Simulation summary

| Formula | Space group | Method | Result |
|---|---|---|---|
| monoclinic BaCu₂F₇ | #15 | r²SCAN | mean Bader charge on barium atoms 1.77 e; mean Bader charge on copper atoms 1.61 e; mean Bader charge on fluorine atoms -0.71 e |
| TmCoGe2 | Cmcm | r²SCAN | mean Bader charge on thulium atoms 1.66 e; mean Bader charge on cobalt atoms -0.60 e; mean Bader charge on germanium atoms -0.53 e |
| MnGa2AlS6 | C2/c | r²SCAN | mean Bader charge on manganese atoms 1.36 e; mean Bader charge on gallium atoms 1.35 e; mean Bader charge on aluminum atoms 2.38 e; mean Bader charge on sulfur atoms -1.07 e |
| orthorhombic TlSrInTe₃ | #63 | r2SCAN+rVV10 | mean Bader charge on thallium atoms 0.52 e; mean Bader charge on strontium atoms 1.47 e; mean Bader charge on indium atoms 0.70 e; mean Bader charge on tellurium atoms -0.89 e |
| monoclinic FrWCl₆ | #15 | r2SCAN+U+rVV10 | mean Bader charge on francium atoms 0.90 e; mean Bader charge on tungsten atoms 2.39 e; mean Bader charge on chlorine atoms -0.55 e |
| tetragonal ZrRhPdZn | #119 | r²SCAN | mean Bader charge on zirconium atoms 1.71 e; mean Bader charge on rhodium atoms -0.98 e; mean Bader charge on palladium atoms -0.86 e; mean Bader charge on zinc atoms 0.13 e |
| triclinic MnMo₂Cl₁₀ | #2 | r2SCAN+U+rVV10 | mean Bader charge on manganese atoms 1.51 e; mean Bader charge on molybdenum atoms 1.91 e; mean Bader charge on chlorine atoms -0.53 e |
| trigonal LiYbCu₂P₂ | #164 | r²SCAN | mean Bader charge on lithium atoms 0.86 e; mean Bader charge on ytterbium atoms 1.55 e; mean Bader charge on copper atoms 0.06 e; mean Bader charge on phosphorus atoms -1.26 e |